With r²SCAN+rVV10, we obtain for Cl7 Na3 Sn2 (space group P1, no. 1) a cell volume V (12 atoms) of 332.4 Å³.

Calculations on Hf2 Nb1 O10 Zr2 (space group R-3m, no. 166) with MACE-MPA-0 (machine-learned potential) yield a unit-cell volume (hexagonal axes) of 497.3 Å³, a number of atoms in the cell of 45 and a volume per atom of 11.05 Å³.

Calculations on Ba1 Ni2 P2 (space group I4/mmm, no. 139) with PBE yield a unit cell volume of 187.0 Å³ and a number of atoms in the cell of 10.

With r2SCAN, we obtain for CrRuPt2 (space group P4/mmm) a cell volume of 57.12 Å³ and a number of formula units Z of 1.